1. SrZn2Sn2 (P21/m): PET-OMat-S (machine-learned potential) conventional cell volume (10 atoms) 250.1 Å³
2. Na2TiCl6 (sodium hexachlorotitanate) (P-3m1): r2SCAN+rVV10 conventional cell volume (Z = 3) 641.0 Å³
3. Ta3VMn4Co8 (Pm-3m): PBEsol conventional cell volume 197.7 Å³, number of atoms in the cell 16
4. Na4La3YTe8 (R-3m): r2SCAN+rVV10 conventional cell volume (hexagonal axes) 1603 Å³, number of formula units Z 3, volume per atom 33.40 Å³
5. La3InTe2 (Immm): r2SCAN conventional cell volume (12 atoms) 418.8 Å³
6. GaRuO4 (P21/c): r2SCAN conventional cell volume (12 atoms) 124.0 Å³
7. PbI2 (lead(II) iodide) (C2): PBE conventional cell volume 1764 Å³, number of formula units Z 12, volume per atom 49.01 Å³
8. LaBe2Al (Cmmm): r2SCAN conventional cell volume 164.6 Å³, number of atoms in the cell 8
9. InGaSe3 (Cc): r2SCAN+rVV10 conventional cell volume 535.2 Å³, number of atoms in the cell 20
10. In3GaO6 (R3): PBE conventional cell volume (hexagonal axes) 372.3 Å³, number of formula units Z 3
11. Rb2SeI4 (I4/mmm): r2SCAN conventional cell volume (14 atoms) 663.5 Å³
12. Rb2AgBr7 (I4/mmm): r2SCAN conventional cell volume 718.9 Å³, number of formula units Z 2